Formula; Space group; Theory; Remark; Result
NaPrFe2O5; P212121; r²SCAN; -; "volume of the conventional unit cell (36 atoms) 459.0 Å³; volume per atom 12.75 Å³"
PdCo3Si8; Cmmm; GFN1-xTB (tight binding); -; "volume of the conventional unit cell (24 atoms) 345.3 Å³; volume per atom 14.39 Å³"
TlSbO2; Cc; r2SCAN+rVV10; -; "volume of the conventional unit cell 319.2 Å³; number of atoms in the cell 16"
LaHfZn2; P4/mmm; r²SCAN; -; "volume of the conventional unit cell 85.92 Å³; number of formula units Z 1"
K2TiF6; P-3m1; SevenNet-0 (machine-learned potential); -; "volume of the conventional unit cell 140.5 Å³; number of atoms in the cell 9"
PtCu4; Immm; PBEsol; -; volume of the conventional unit cell (Z = 2) 121.8 Å³
HfNb2TiC4; C2/m; LDA; -; "volume of the conventional unit cell 174.3 Å³; number of atoms in the cell 16"
Mg3GaN; Pm-3m; WC; -; "volume of the conventional unit cell 79.31 Å³; number of formula units Z 1"
Ag9Cu; Pmmm; PBEsol; -; volume of the conventional unit cell (Z = 1) 161.7 Å³
GaYN2; P3m1; SevenNet-0+D3(BJ) (machine-learned potential); doubtful: it relaxed to a cell whose proportions differ from the given one's by over 8%; volume of the conventional unit cell (Z = 1) 60.30 Å³
Cd7S2Se2Te3; R3m; PET-OMat-S+D3(BJ) (machine-learned potential); -; volume of the conventional unit cell (hexagonal axes, Z = 3) 1264 Å³
ZrNbMoN2; P4/nmm; r²SCAN; -; volume of the conventional unit cell (Z = 2) 123.2 Å³